First-principles data

## Fd-3m HfMo2(100) on Pnma CuSbS2(100)
r2SCAN+rVV10 results
shortest distance across: 2.34 Å
interface dipole: -0.93 eV

## CuCeGe in P63/mmc
r2SCAN meta-GGA results
nearest neighbours (Cu–Ge): 2.46 Å
nearest neighbours (Ce–Cu): 3.18 Å

## Ru2Ge3 in P-4c2
r2SCAN meta-GGA results
strongest infrared line: 313 cm-1
strongest infrared line's intensity: 687 km/mol
total infrared intensity: 4485 km/mol
highest polar longitudinal frequency: 351 cm-1

## BaFe3C4O12 in R3
r2SCAN+U results
mean electron effective mass: 11.00 m_e